DFT results

Task: estimate the DFT (PBEsol) result for SnS2 [I-42d, no. 122].
Answer: conventional cell volume 330.0 Å³ and number of atoms in the cell 12

Task: estimate the BEEF-vdW result for Na2GeClBr3 [Immm].
Answer: volume of the conventional unit cell 446.8 Å³ and number of formula units Z 2

Task: estimate the r2SCAN meta-GGA result for WC-type NbN.
Answer: volume of the conventional unit cell (Z = 1) 21.72 Å³ and volume per atom 10.86 Å³

Task: estimate the r2SCAN meta-GGA result for TiVN [Pmn21, no. 31].
Answer: unit-cell volume 66.96 Å³, number of atoms in the cell 6 and volume per atom 11.16 Å³

Q: What does DFT (PBEsol) give for TiRh3 [Pm-3m]?
A: The conventional cell volume is 54.82 Å³ and the number of formula units Z is 1.

Task: estimate the r2SCAN meta-GGA result for Hf2ZrN2 [R-3m, no. 166].
Answer: conventional cell volume (hexagonal axes, 15 atoms) 211.1 Å³

Q: What does GFN1-xTB (tight binding) give for PbGe8Si3 [P3m1]?
A: The unit cell volume is 300.6 Å³ and the number of atoms in the cell is 12.

Q: What does SevenNet-l3i5 (machine-learned potential) give for LiHTa2O6 [R3, no. 146]?
A: The volume of the unit cell (hexagonal axes) is 345.8 Å³, the number of atoms in the cell is 30 and the volume per atom is 11.53 Å³.

Q: What does r2SCAN meta-GGA give for Ca2Ge [Fm-3m]?
A: The volume of the unit cell (Z = 4) is 368.9 Å³.

Q: What does PET-MAD-S 1.6 (machine-learned potential) give for MgCd2Te3 [Imm2, no. 44]?
A: The cell volume V is 415.7 Å³ and the number of formula units Z is 2.

Task: estimate the r2SCAN meta-GGA result for FePaO4 [I41/amd, no. 141].
Answer: volume of the conventional unit cell 324.2 Å³ and number of atoms in the cell 24

Task: estimate the r2SCAN meta-GGA result for Fe5Ga [Cmmm, no. 65].
Answer: unit cell volume (Z = 2) 145.1 Å³

Task: estimate the r2SCAN+rVV10 result for In3GaTe2Se2 [P3m1].
Answer: cell volume V 249.7 Å³ and number of formula units Z 1

Task: estimate the rev-vdW-DF2 result for GeMo2SnTe6 [R3, no. 146].
Answer: unit cell volume (hexagonal axes, 30 atoms) 869.8 Å³ and volume per atom 28.99 Å³

Task: estimate the r2SCAN+rVV10 result for La2SnAs [Cmcm, no. 63].
Answer: cell volume (16 atoms) 493.1 Å³

Q: What does r2SCAN meta-GGA give for Hf4Al4C7 [P-3m1, no. 164]?
A: The unit-cell volume (Z = 1) is 179.7 Å³ and the volume per atom is 11.98 Å³.

Task: estimate the r2SCAN meta-GGA result for Ir2AuZn3 [Cmmm, no. 65].
Answer: unit-cell volume 168.9 Å³, number of atoms in the cell 12 and volume per atom 14.07 Å³

Q: What does r2SCAN meta-GGA give for CaGa2 [P63/mmc, no. 194]?
A: The cell volume V is 126.1 Å³, the number of atoms in the cell is 6 and the volume per atom is 21.02 Å³.

Task: estimate the r2SCAN meta-GGA result for K3PdHS2O6Cl2 [Cmc21, no. 36].
Answer: unit-cell volume 1106 Å³ and number of formula units Z 4

Task: estimate the GFN1-xTB (tight binding) result for In5P4Sb [I-4m2, no. 119].
Answer: unit-cell volume 558.9 Å³ and number of formula units Z 2

Task: estimate the HSE06 hybrid DFT result for Cs2HgO2 [I4/mmm, no. 139].
Answer: unit cell volume (10 atoms) 290.1 Å³

Q: What does r2SCAN+D3(BJ) give for Ti2Br4ICl [Pm, no. 6]?
A: The cell volume is 233.3 Å³, the number of formula units Z is 1 and the volume per atom is 29.17 Å³.

Q: What does SevenNet-0+D3(BJ) (machine-learned potential) give for PbTiO4 [Cmmm, no. 65]?
A: The cell volume (12 atoms) is 147.6 Å³.

Task: estimate the rigid-ion Morse (force field) result for CaZn7O8 [P3m1, no. 156].
Answer: cell volume V 197.2 Å³ and number of atoms in the cell 16